r2SCAN predicts that RbIrF6 (rubidium hexafluoroiridate(V)) (R-3m, No. 166) has a volume of the unit cell (hexagonal axes, Z = 3) of 392.6 Å³.
PBEsol gives In3AlP4 (R3m) a volume of the unit cell (hexagonal axes) of 578.1 Å³, a number of formula units Z of 3 and a volume per atom of 24.09 Å³.
PET-OMat-S (machine-learned potential) gives Cu2CoSnSe4 (I-42m) a volume of the unit cell of 371.6 Å³, a number of atoms in the cell of 16 and a volume per atom of 23.22 Å³.
r2SCAN gives Li2CuIn (F-43m) a volume of the unit cell of 247.8 Å³, a number of atoms in the cell of 16 and a volume per atom of 15.49 Å³.
r²SCAN+rVV10 gives VS2 (vanadium disulfide) (R3m, No. 160) a volume of the unit cell (hexagonal axes, 9 atoms) of 158.8 Å³.
r2SCAN gives ClK2N2 (C2/m, No. 12) a volume of the unit cell (10 atoms) of 234.1 Å³.
PET-OMat-S (machine-learned potential) gives NbTiV4 (F-43m, No. 216) a volume of the unit cell (24 atoms) of 361.8 Å³ and a volume per atom of 15.08 Å³.
HSE06 gives MnPbSc (P4/nmm, No. 129) a volume of the unit cell (6 atoms) of 134.2 Å³.
r2SCAN predicts that In3Zr4 (P6/mmm, No. 191) has a volume of the unit cell (Z = 1) of 155.3 Å³.
Stillinger-Weber (force field) gives Cd3Zn2Se2Te3 (R3m) a volume of the unit cell (hexagonal axes, 30 atoms) of 872.2 Å³ and a volume per atom of 29.07 Å³.
LDA gives PtCu2Al (P2/m) a volume of the unit cell of 50.96 Å³ and a number of formula units Z of 1.
MACE-MPA-0 (machine-learned potential) gives Co2IrRuSi8 (Cmmm, No. 65) a volume of the unit cell (Z = 2) of 338.0 Å³ and a volume per atom of 14.08 Å³.